At the r²SCAN, quasi-harmonic to first order, at constant pressure, with the electrons' part, if any level, B27 BFe shows a r2SCAN isobaric heat capacity at 300 K of 36.8 J/(mol K). As measured, it has a heat capacity of 50.21 J/(mol K) (298.15 K).
According to r²SCAN, quasi-harmonic to first order, at constant pressure, with the electrons' part, if any, BeLi6O4 (C2/c) has a r2SCAN isobaric heat capacity at 300 K of 191 J/(mol K).